In3Al2PAs4(100) (No. 44), slab thickness = 8.3 Å by PBEsol → surface ionization energy 5.11 eV
Ag2ZnSiS4 (Pc), Al on Zn's site, in the growth that favours it most by r²SCAN with HSE06 band edges → formation energy at the VBM for charge state +1 -0.88 eV, formation energy at the VBM for charge state -1 4.60 eV
AgBSe2 (No. 2) by HSE06 + SOC → Seebeck coefficient at zero doping and T = 900 K -290 μV/K
Bi2TeS2 (No. 160) by r²SCAN+rVV10 shifted to the HSE06 gap → theoretical onset energy in excess of the band gap E_g 0.15 eV, threshold energy for direct absorption of 10 per micrometer 1.84 eV, direct absorption coefficient at 589 nm 18 per μm, ideal PCE at 0.5 μm absorber thickness (direct transitions only) 29.3 %
CoNb6 (No. 139), uniaxially strained by +0.75% along [001] by PBEsol → V/N 16.4 Å³/atom
AuNbF10 (No. 2) by r²SCAN+rVV10 → average Bader volume of Au 11.3 Å^3, average Bader volume of Nb 9.0 Å^3, average Bader volume of F 14.5 Å^3
Mo2N (No. 166) by AM05 → electronic density of states near the Fermi level (within about 0.2 eV) 0.559 states/eV per atom, average band velocity magnitude at E_F 4.173 10⁵ m/s
Pt2GeBi3 (No. 6) by r²SCAN+rVV10 → shear modulus μ 34.6 GPa, Young's modulus 93.0 GPa, Poisson's ratio 0.34, density 12.4 g/cm³, inverse volume compressibility 99.3 GPa, universal anisotropy index A^U 1.8
Ni(ClO4)2 (No. 148) by r²SCAN+rVV10 → max. phonon frequency 1313 1/cm, mean vibrational frequency 505 1/cm, equivalent Debye temperature for the first phonon frequency moment 969 K, width of the widest forbidden frequency range between phonon bands 277 1/cm, vibrational zero-point energy 94.0 meV atom⁻¹, c_V(298 K) 0.680 J/g·K
RhVS4 (No. 10) by r²SCAN+rVV10 → theoretical band gap 0.00 eV
Na15CaIn4O9F11 (No. 160) by HSE06 → theoretical band gap in the presence of spin-orbit coupling 1.81 eV
CaZrFe2Si2C (No. 8) by r2SCAN → ρλ product along the least favorable axis 79.1 ×10⁻¹⁶ Ω m²
Ba2PtIrN2 (No. 47) by r2SCAN → phonon energy at 50% accumulation of the 77 K electrical resistivity 12 meV
monoclinic double perovskite Sr2SmNbO6, calculated at 300 K by r2SCAN → lattice contribution to the thermal conductivity 2.3 W m-1 K-1, κ_lat without phonon-isotope scattering 2.3 W m-1 K-1, lattice thermal conductivity including grain-boundary scattering (100 nm grains) 1.9 W m-1 K-1, lattice thermal diffusivity 0.96 mm²/s, ρc_v 2.36 MJ/(m³ K), heat-capacity-weighted relative anharmonic linewidth (% of phonon frequency) 4.1
FeRh2Ir9 (No. 123) by r2SCAN → K_0 337 GPa
ScTaO4 (No. 30), vacant oxygen site (Va_O), Wyck. 4c, x/a = 0.19, y/b = 0.21, z/c = 0.29 by r²SCAN with HSE06 band edges (remark: further charges may be stable) → number of unpaired electrons per defect of charge +2 0.00, number of unpaired electrons per defect of charge +1 1, number of unpaired electrons per defect of charge 0 0.00
Y6O5F8 (No. 21) by r2SCAN → theoretical E_g (direct) 5.55 eV
glassy Al0.25Hf0.125O0.625, carbon interstitial (C_i), site average by HSE06 (remark: this method failed its lab check; a learned potential made the glass) → (0/2−) CTL above the VBM 3.70 eV, (0/2−) CTL below the CBM 2.03 eV, (2−/4−) CTL above the VBM 4.18 eV, (2−/4−) CTL below the CBM 1.55 eV, (2+/−) CTL above the VBM 3.66 eV, (2+/−) CTL below the CBM 2.07 eV
Mn5SiC (No. 63) by Meep, on r²SCAN → extinction ratio of the wire-grid polariser at a wavelength of 193 nm 21.1 dB, TM transmittance of the wire-grid polarizer at 193 nm 29 %
Mg4ZrSnO8 (P2/m) by MACE-MPA-0 (machine-learned potential) → K_0 138 GPa
Ta4SnGeC2 (P-6m2) by r2SCAN → elastic stiffness constant C11 288 GPa, elastic stiffness constant C12 113 GPa, elastic stiffness constant C13 177 GPa, elastic stiffness constant C33 313 GPa, elastic stiffness constant C44 139 GPa
ZrP (P63/mmc) by TM → theoretical band gap 0.00 eV
Bi2O2S(100) (No. 58), slab thickness = 5.7 Å by HSE06 → surface energy per unit area 0.48 J/m2
Cs2AcLaSe4 (No. 10) by PET-MAD-S 1.6 (machine-learned potential) → V/N 37.1 Å³/atom
Nd2Co2Al (No. 71) by r2SCAN → CIE L* 79, CIELAB a* 0.00, b* (CIELAB color) 1, chroma C* 1
ZnRh2Se4 (No. 227), calculated at 600 K by r2SCAN → lattice contribution to the thermal conductivity 6.7 W m-1 K-1, κ_lat without phonon-isotope scattering 6.8 W m-1 K-1, lattice thermal conductivity including grain-boundary scattering (100 nm grains) 3.8 W m-1 K-1, lattice thermal diffusivity 3.4 mm²/s, ρc_v 2.00 MJ/(m³ K), heat-capacity-weighted relative anharmonic linewidth (% of phonon frequency) 1.6
Cd5Zn3S7Se (No. 156), substitutional phosphorus impurity at the sulfur site (P_S) (site 5 of 7), 1/21 substitution by LDA (remark: doubtful) → net spin magnetization integrated over the cell 0.000 Bohr magnetons, maximum local spin moment 0.000 Bohr magnetons
CoRh3Pt2Al8 (No. 8) by HSE06 → electronic density of states near the Fermi level (within about 0.4 eV) 0.245 states/eV per atom, enthalpy of mixing ΔH_mix from the R-3m end members Co2PtAl4 and Rh2PtAl4 4.124 meV atom⁻¹
CsKNa2Te2 (P4mm) by r²SCAN+rVV10 → effective mass of electrons 0.26 mₑ
Sr2Pd3Sn5 (Ibam) by r2SCAN → ΔH_f -0.68 eV per atom
HoCr6Ge6 (No. 38) by r2SCAN → Ge 4p orbital occupancy per atom 2.9, mean energy of the filled germanium 4p states measured from the Fermi level -3.52 eV
LuZnAsO (No. 166) by BLYP → ΔH_f -1.87 eV per atom